DFT results

Compound; Symmetry; Theory; ε1 at 633 nm; Imaginary dielectric function ε2(633 nm)
ordered FeGe0.5Si0.5; P4/mmm; r2SCAN; 9.6; 27
LaSi3Ti; P6_3/mmc; r2SCAN; 7.6; 17
CTe4Y5; I4; r²SCAN+rVV10; 5.0; 2.8
Mg4Ag2Zn2Ga; P-1; r2SCAN; -26; 27
CaS16Ti8; P-3m1; r²SCAN+rVV10; 7.5; 11
Pd2AuSn2; P-3m1; r2SCAN; -9.0; 19
CaAuIn; P63/mmc; r2SCAN; -7.2; 23
BaCuP; P6_3/mmc; r2SCAN; 13; 15
AsP2Sr; C2/m; r2SCAN; 13; 6.0
As2GeS3Sc6; C2/m; r2SCAN; 6.3; 9.8
CaPt4B; P6/mmm; r2SCAN; -4.5; 20
Ni7Y3Zn2; R-3m; r2SCAN; -8.5; 21